Simulation summary

r2SCAN+U run on monoclinic AmMn₄LaCa₂O₁₂ [#6] finished: partial DOS of O 2p states at E_F per eV and O atom = 0.10
r2SCAN run on monoclinic In₃AuY₃ [#12] finished: partial DOS of Y 4d states at E_F per eV and Y atom = 0.74, partial DOS of Au 5d states at E_F per eV and Au atom = 0.077, partial DOS of In 5s states at E_F per eV and In atom = 0.018, partial DOS of In 5p states at E_F per eV and In atom = 0.26
r2SCAN run on monoclinic SnIr₂P [#14] finished: partial DOS of Ir 5d states at E_F per eV and Ir atom = 0.032, partial DOS of Sn 5s states at E_F per eV and Sn atom = 0.006, partial DOS of Sn 5p states at E_F per eV and Sn atom = 0.010, partial DOS of P 3p states at E_F per eV and P atom = 0.019
r2SCAN+U run on tetragonal Co₂GdBaO₅ [#123] finished: partial DOS of Ba 5d states at E_F per eV and Ba atom = 0.004, partial DOS of Gd 5d states at E_F per eV and Gd atom = 0.008, partial DOS of Gd 4f states at E_F per eV and Gd atom = 0.006, partial DOS of Co 3d states at E_F per eV and Co atom = 0.18, partial DOS of O 2p states at E_F per eV and O atom = 0.099
r2SCAN run on Sc9Ni5Ge8 [Immm] finished: partial DOS of Sc 3d states at E_F per eV and Sc atom = 0.66, partial DOS of Ni 3d states at E_F per eV and Ni atom = 0.37, partial DOS of Ge 4s states at E_F per eV and Ge atom = 0.012, partial DOS of Ge 4p states at E_F per eV and Ge atom = 0.17
r2SCAN run on cubic CuMnHf₂ [#225] finished: partial DOS of Hf 5d states at E_F per eV and Hf atom = 0.59, partial DOS of Mn 3d states at E_F per eV and Mn atom = 0.66, partial DOS of Cu 3d states at E_F per eV and Cu atom = 0.19
r2SCAN run on rhombohedral AlCr₈Ti₃ [#160] finished: partial DOS of Ti 3d states at E_F per eV and Ti atom = 0.76, partial DOS of Cr 3d states at E_F per eV and Cr atom = 0.68, partial DOS of Al 3p states at E_F per eV and Al atom = 0.096
r2SCAN run on orthorhombic Ga₄InMg₃ [#51] finished: partial DOS of In 5s states at E_F per eV and In atom = 0.20, partial DOS of In 5p states at E_F per eV and In atom = 0.19, partial DOS of Ga 4s states at E_F per eV and Ga atom = 0.11, partial DOS of Ga 4p states at E_F per eV and Ga atom = 0.42
r2SCAN run on monoclinic InAu₂Pd₆ [#12] finished: partial DOS of Pd 4d states at E_F per eV and Pd atom = 0.73, partial DOS of Au 5d states at E_F per eV and Au atom = 0.16, partial DOS of In 5s states at E_F per eV and In atom = 0.12, partial DOS of In 5p states at E_F per eV and In atom = 0.17
r2SCAN run on hexagonal GaPtSr [#194] finished: partial DOS of Sr 4d states at E_F per eV and Sr atom = 0.42, partial DOS of Pt 5d states at E_F per eV and Pt atom = 0.25, partial DOS of Ga 4s states at E_F per eV and Ga atom = 0.063, partial DOS of Ga 4p states at E_F per eV and Ga atom = 0.78
r2SCAN run on rhombohedral ZnIr₂Sc₄ [#166] finished: partial DOS of Sc 3d states at E_F per eV and Sc atom = 0.73, partial DOS of Ir 5d states at E_F per eV and Ir atom = 0.15, partial DOS of Zn 3d states at E_F per eV and Zn atom = 0.019
r2SCAN run on orthorhombic Mg₁₀SrBa [#47] finished: partial DOS of Ba 5d states at E_F per eV and Ba atom = 1.35, partial DOS of Sr 4d states at E_F per eV and Sr atom = 1.07
r2SCAN run on monoclinic Al₈AuRh₂ [#12] finished: partial DOS of Rh 4d states at E_F per eV and Rh atom = 0.13, partial DOS of Au 5d states at E_F per eV and Au atom = 0.066, partial DOS of Al 3p states at E_F per eV and Al atom = 0.15
r2SCAN+rVV10 run on orthorhombic InLa₄SbN [#63] finished: partial DOS of N 2p states at E_F per eV and N atom = 0.062
r2SCAN+rVV10 run on Bi3TeSe3 [P21/m] finished: partial DOS of Bi 6s states at E_F per eV and Bi atom = 0.010, partial DOS of Bi 6p states at E_F per eV and Bi atom = 0.59, partial DOS of Te 5s states at E_F per eV and Te atom = 0.059, partial DOS of Te 5p states at E_F per eV and Te atom = 0.14, partial DOS of Se 4p states at E_F per eV and Se atom = 0.11
r2SCAN run on orthorhombic Sn₃Ca₆SrN₂ [#65] finished: partial DOS of Sr 4d states at E_F per eV and Sr atom = 0.042, partial DOS of Ca 3d states at E_F per eV and Ca atom = 0.069, partial DOS of Sn 5s states at E_F per eV and Sn atom = 0.036, partial DOS of Sn 5p states at E_F per eV and Sn atom = 0.24, partial DOS of N 2p states at E_F per eV and N atom = 0.030
r2SCAN run on fluorite-type CuAl2 [Fm-3m] finished: partial DOS of Cu 3d states at E_F per eV and Cu atom = 0.049, partial DOS of Al 3p states at E_F per eV and Al atom = 0.30
r2SCAN run on SrMgCuGa2 [Imm2] finished: partial DOS of Sr 4d states at E_F per eV and Sr atom = 0.62, partial DOS of Cu 3d states at E_F per eV and Cu atom = 0.093, partial DOS of Ga 4s states at E_F per eV and Ga atom = 0.039, partial DOS of Ga 4p states at E_F per eV and Ga atom = 0.54
r2SCAN run on orthorhombic Ga₄PtIrSc₂ [#38] finished: partial DOS of Sc 3d states at E_F per eV and Sc atom = 0.81, partial DOS of Ir 5d states at E_F per eV and Ir atom = 0.45, partial DOS of Pt 5d states at E_F per eV and Pt atom = 0.21, partial DOS of Ga 4s states at E_F per eV and Ga atom = 0.032, partial DOS of Ga 4p states at E_F per eV and Ga atom = 0.31
r2SCAN run on cubic RhNiTa₆ [#200] finished: partial DOS of Ta 5d states at E_F per eV and Ta atom = 0.52, partial DOS of Ni 3d states at E_F per eV and Ni atom = 1.01, partial DOS of Rh 4d states at E_F per eV and Rh atom = 0.32
r2SCAN run on orthorhombic Ni₃Ca₃Ge [#63] finished: partial DOS of Ca 3d states at E_F per eV and Ca atom = 0.38, partial DOS of Ni 3d states at E_F per eV and Ni atom = 0.74, partial DOS of Ge 4s states at E_F per eV and Ge atom = 0.052, partial DOS of Ge 4p states at E_F per eV and Ge atom = 0.75
r2SCAN run on cubic Zn₄NbSc [#216] finished: partial DOS of Sc 3d states at E_F per eV and Sc atom = 0.35, partial DOS of Nb 4d states at E_F per eV and Nb atom = 0.79, partial DOS of Zn 3d states at E_F per eV and Zn atom = 0.011
r2SCAN run on monoclinic CoMoSi [#11] finished: partial DOS of Mo 4d states at E_F per eV and Mo atom = 0.92, partial DOS of Co 3d states at E_F per eV and Co atom = 0.64, partial DOS of Si 3p states at E_F per eV and Si atom = 0.056
r2SCAN+rVV10 run on monoclinic La₅S₆ [#12] finished: partial DOS of La 5d states at E_F per eV and La atom = 0.78, partial DOS of La 4f states at E_F per eV and La atom = 0.14, partial DOS of S 3p states at E_F per eV and S atom = 0.062